DFT results

crystal  symmetry  functional  vibrational free energy at 50 K [meV/atom]  vibrational free energy at 100 K [meV/atom]  vibrational free energy at 200 K [meV/atom]  vibrational free energy at 298 K [meV/atom]  vibrational free energy at 600 K [meV/atom]  vibrational free energy at 1000 K [meV/atom]
LiBaPO4  P31c  r2SCAN meta-GGA  82  80  69  52  -34  -200
ordered Mg₀.₅Cd₀.₅S  Cm, No. 8  r2SCAN meta-GGA  38  35  17  -10  -135  -359
Sr₅As₄  Cmce, No. 64  r2SCAN+rVV10  21  15  -10  -47  -206  -475
Na₂B₁₂H₁₂ (sodium closo-dodecaborate)  P2₁/c, No. 14  r2SCAN meta-GGA  183  182  177  170  128  34
NaInS₂  R3̄m, No. 166  r2SCAN meta-GGA  33  30  12  -16  -145  -375
AlSbSe₄  C2/m, No. 12  r2SCAN+rVV10  28  24  3  -29  -171  -418
Cs₂LiAl₃F₁₂  R3̄m, No. 166  r2SCAN meta-GGA  59  56  44  24  -75  -263
BaCu(SeO₃)₂  C2/c, No. 15  r2SCAN meta-GGA  61  58  44  21  -84  -278
MgPd2  Pnma  r2SCAN meta-GGA  30  26  7  -23  -159  -399
α-lithium aluminate  -  r2SCAN meta-GGA  85  85  82  73  14  -118
BaPr2PdO5  P4/mbm  r2SCAN meta-GGA  49  47  33  10  -100  -303
NiMnO₂(OH)  Cmc2₁, No. 36  r2SCAN+U  110  109  103  91  23  -116
Dy₆FeTe₂  P6̄2m, No. 189  r2SCAN+rVV10  17  10  -19  -61  -232  -519
zinc-blende BeSe  F-43m  r2SCAN meta-GGA  60  59  48  30  -63  -242
akimotoite (magnesium metasilicate)  R3̄, No. 148  r2SCAN meta-GGA  94  94  90  82  26  -99
Mn₂₃C₆  Fm3̄m, No. 225  r2SCAN meta-GGA  51  49  39  20  -78  -265
moncheite (platinum ditelluride)  -  r2SCAN+rVV10  22  16  -9  -46  -202  -469
CdSiSb₂  I4̄2d, No. 122  r2SCAN+rVV10  29  22  -2  -37  -186  -444
zircon-type europium orthovanadate  -  r2SCAN meta-GGA  69  67  57  38  -52  -227
La₂ZrO₅  Pnma, No. 62  r2SCAN meta-GGA  54  52  40  19  -82  -273
LuCu₂O₄  I4₁/a, No. 88  r2SCAN meta-GGA  65  63  55  38  -48  -218
MgHf3N4  Pm-3m  r2SCAN meta-GGA  65  64  55  38  -48  -219
CsFe3(SeO3)2F6  P-3m1  r2SCAN+U  58  55  42  21  -81  -272
SnGe₂O₄  P4₂/mbc, No. 135  r2SCAN meta-GGA  58  56  45  26  -69  -253
CuMoO₃F₂  P2₁/m, No. 11  r2SCAN meta-GGA  65  63  52  34  -59  -238
ZnTa₂O₆ (zinc tantalate)  P4₂/mnm, No. 136  r2SCAN meta-GGA  66  64  54  36  -54  -228
NdSBr  P21/c  r2SCAN+rVV10  27  21  -2  -36  -184  -440
Sc4O  Cmce  r2SCAN meta-GGA  41  39  25  2  -110  -318
LiMnO(PO4)  P-1  r2SCAN+U  90  89  83  71  3  -138
ordered Ba₀.₂₅Ca₀.₇₅Te  P6₃/mmc, No. 194  r2SCAN+rVV10  20  14  -13  -52  -214  -489
CdP₂ (cadmium diphosphide)  Pna2₁, No. 33  r2SCAN meta-GGA  43  39  23  -3  -124  -341
CaTaWO₆  P4₂nm, No. 102  r2SCAN+U  68  66  57  41  -45  -214